{"compound": "Ag1 Cl8 Mn2 Pb1", "space_group": "No. 2", "method": "r²SCAN+U+rVV10", "energy above hull [meV/atom]": 48, "states at Fermi level [per eV per atom]": 0.32, "unenhanced Sommerfeld coefficient [mJ/(mol K²)]": 9.0, "density [g/cm³]": 4.03, "formation energy with spin-orbit coupling [eV/atom]": -1.217}
{"compound": "In3 La2 Y2", "space_group": "No. 65", "method": "r²SCAN", "energy above hull [meV/atom]": 126, "cohesive energy [eV/atom]": 3.82, "states at Fermi level [per eV per atom]": 0.59, "unenhanced Sommerfeld coefficient [mJ/(mol K²)]": 9.66, "density [g/cm³]": 6.36}
{"compound": "Ca1 Ge2 Rh1", "space_group": "No. 63", "method": "r²SCAN", "energy above hull [meV/atom]": 62, "cohesive energy [eV/atom]": 4.51, "states at Fermi level [per eV per atom]": 0.42, "unenhanced Sommerfeld coefficient [mJ/(mol K²)]": 4.00, "density [g/cm³]": 6.05}
{"compound": "N3 Nb4", "space_group": "No. 166", "method": "PBEsol+DMFT", "electronic heat capacity coefficient γ [mJ/(mol K²)]": 8.162}
{"compound": "Zr4In5Al2", "space_group": "P2/m", "method": "r²SCAN", "energy above hull [meV/atom]": 45, "cohesive energy [eV/atom]": 4.23, "states at Fermi level [per eV per atom]": 0.52, "unenhanced Sommerfeld coefficient [mJ/(mol K²)]": 13.4, "density [g/cm³]": 7.08}
{"compound": "Be1 Cd1 Te2", "space_group": "No. 122", "method": "r²SCAN+rVV10", "isochoric heat capacity (50 K) [J/(mol K)]": 38.8, "isochoric heat capacity (100 K) [J/(mol K)]": 63.2, "isochoric heat capacity (200 K) [J/(mol K)]": 82.8, "isochoric heat capacity (298 K) [J/(mol K)]": 90.8, "isochoric heat capacity (600 K) [J/(mol K)]": 97.2, "isochoric heat capacity (1000 K) [J/(mol K)]": 98.8}
{"compound": "Au4 Pd3 Ta1", "space_group": "No. 12", "method": "r²SCAN", "energy above hull [meV/atom]": 76, "cohesive energy [eV/atom]": 4.42, "states at Fermi level [per eV per atom]": 0.47, "unenhanced Sommerfeld coefficient [mJ/(mol K²)]": 8.88, "density [g/cm³]": 16.38, "formation energy with spin-orbit coupling [eV/atom]": -0.193}
{"compound": "Y4Co3Ga16", "space_group": "P4/mmm", "method": "r²SCAN, quasi-harmonic to first order, at constant pressure, with the electrons' part, if any", "heat capacity at constant pressure at 300 K by r2SCAN [J/(mol K)]": 557}